First-principles data

Formula & Space group & Theory & Result \\
\hline
BaBiAlS4 & P21/m & r2SCAN + spin-orbit coupling & Seebeck coefficient along the maximum-conductivity direction at zero doping and T = 900 K 619 μV/K; intrinsic Seebeck coefficient along the second most conductive axis at 900 K 147 μV/K; intrinsic Seebeck coefficient along the least conductive principal axis at 900 K -167 μV/K \\
monoclinic BaBiO3 & C2/m & HSE06 + spin-orbit coupling & thermopower S (undoped, T = 600 K) -168 μV/K; thermopower S (undoped, T = 900 K) -118 μV/K \\